Calculated properties

PtPS (P21/c, no. 14) by r2SCAN → volume of the unit cell (12 atoms) 213.7 Å³
zinc hafnium fluoride (ZnHfF6) (Fm-3m, no. 225) by PBE → volume of the unit cell (Z = 4) 538.6 Å³
rock-salt KCl (Fm-3m) by PBEsol → volume of the unit cell 243.0 Å³, number of atoms in the cell 8
actinium copper iodide (Ac2Cu2I) (P-6m2, no. 187) by r2SCAN+rVV10 → volume of the unit cell (5 atoms) 149.1 Å³
rubidium lithium magnesium oxide (RbLiMg3O4) (Cm, no. 8) by HISS → volume of the unit cell (Z = 2) 225.2 Å³
In8N7As (Fmm2, no. 42) by PET-OMat-S (machine-learned potential) → volume of the unit cell (Z = 4) 1113 Å³
ScNiC2 (P4/nmm) by r2SCAN → volume of the unit cell 81.28 Å³, number of formula units Z 2
tantalum aluminum tin carbide (Ta6AlSnC4) (P-6m2, no. 187) by r2SCAN → volume of the unit cell (Z = 1) 163.4 Å³
indium aluminum zinc oxide (InAlZnO4) (R3m, no. 160) by PBE → volume of the unit cell (hexagonal axes, 21 atoms) 244.0 Å³, volume per atom 11.62 Å³
intermetallic TaPtGa (F-43m, no. 216) by r2SCAN → volume of the unit cell 217.8 Å³, number of atoms in the cell 12
K2B2S3O13 (C2, no. 5) by r2SCAN → volume of the unit cell (40 atoms) 529.6 Å³
intermetallic Zr12AuIn3 (P4/mmm, no. 123) by r2SCAN → volume of the unit cell 350.6 Å³, number of formula units Z 1, volume per atom 21.91 Å³
SbAsV2O8 (P1, no. 1) by PBEsol → volume of the unit cell (Z = 1) 139.5 Å³
YCF7 (P21) by r2SCAN+rVV10 → volume of the unit cell (72 atoms) 935.3 Å³
yttrium iridium silicide (Y2Ir3Si) (R-3m, no. 166) by r2SCAN → volume of the unit cell (hexagonal axes) 312.1 Å³, number of formula units Z 3
BaLuAgTeS2 (P21/m, no. 11) by r2SCAN+rVV10 → volume of the unit cell (Z = 2) 311.2 Å³
monoclinic sodium nickel dioxide by r2SCANh → volume of the unit cell (8 atoms) 77.44 Å³, volume per atom 9.680 Å³
intermetallic AgAuSn2 (P-3m1, no. 164) by PBEsol → volume of the unit cell 90.22 Å³, number of formula units Z 1
intermetallic Ni15IrZn4 (P4/mmm, no. 123) by r2SCAN → volume of the unit cell (20 atoms) 222.6 Å³
Pt2Pb (I4/mmm) by r2SCAN+rVV10 → volume of the unit cell 122.0 Å³, number of atoms in the cell 6
intermetallic Co3PdPt2 (P3m1, no. 156) by PBEsol → volume of the unit cell (Z = 1) 77.80 Å³
sodium thallium indium chloride (NaTlIn2Cl4) (P2/m, no. 10) by r2SCAN+rVV10 → volume of the unit cell (Z = 1) 234.6 Å³
Sc6GeTe4S (C2/m) by r2SCAN → volume of the unit cell (24 atoms) 565.8 Å³, volume per atom 23.57 Å³
intermetallic Co2AgCu (P4mm, no. 99) by PBEsol → volume of the unit cell (4 atoms) 49.06 Å³